Within r2SCAN+rVV10, RbLi2Br3 in No. 71 is found to have a main component Vzz of the EFG tensor at Rb of 0.86 ×10²¹ V/m², a η of the EFG at Rb of 0.09, a magnitude of CQ(Rb) of 2.78 MHz, a highest-frequency Rb NQR line of 1.39 MHz, a main component Vzz of the EFG tensor at Li of 0.028 ×10²¹ V/m² and a η of the EFG at Li of 0.52.
KAgH2 in I-42d was studied in r²SCAN, where its main component Vzz of the EFG tensor at H equals 0.62 ×10²¹ V/m², its η of the EFG at H equals 0.34, its magnitude of CQ(H) equals 0.043 MHz and its highest-frequency H NQR line equals 0.036 MHz.
Within r²SCAN, Cs3MgH5 in No. 140 is found to have a main component Vzz of the EFG tensor at Mg of -0.47 ×10²¹ V/m², a η of the EFG at Mg of 0.00, a magnitude of CQ(Mg) of 2.28 MHz and a highest-frequency Mg NQR line of 0.683 MHz.
Cu5CrCl12 in No. 12 was studied in r2SCAN+U+rVV10, where its main component Vzz of the EFG tensor at Cr equals 3.24 ×10²¹ V/m², its η of the EFG at Cr equals 0.08, its magnitude of CQ(Cr) equals 11.7 MHz and its highest-frequency Cr NQR line equals 5.87 MHz.
Within r2SCAN+U+rVV10, Cs2MnBr4Cl2 in I4/mmm is found to have a main component Vzz of the EFG tensor at Cl of 18.9 ×10²¹ V/m², a η of the EFG at Cl of 0.00, a magnitude of CQ(Cl) of 37.4 MHz and a highest-frequency Cl NQR line of 18.7 MHz.
Sc2Cr4Ni3C3 in C2/c was studied in r²SCAN, where its main component Vzz of the EFG tensor at Sc equals 1.94 ×10²¹ V/m², its η of the EFG at Sc equals 0.43, its magnitude of CQ(Sc) equals 10.3 MHz and its highest-frequency Sc NQR line equals 2.17 MHz.
RuPS in No. 14 was studied in r²SCAN, where its main component Vzz of the EFG tensor at Ru equals -9.68 ×10²¹ V/m², its η of the EFG at Ru equals 0.11, its magnitude of CQ(Ru) equals 108 MHz, its highest-frequency Ru NQR line equals 32.2 MHz, its main component Vzz of the EFG tensor at P equals 11.0 ×10²¹ V/m² and its η of the EFG at P equals 0.12.
Hf2Pd2Cu2InGa in No. 115 was studied in r²SCAN, where its main component Vzz of the EFG tensor at Ga equals 0.79 ×10²¹ V/m², its η of the EFG at Ga equals 0.00, its magnitude of CQ(Ga) equals 3.28 MHz and its highest-frequency Ga NQR line equals 1.64 MHz.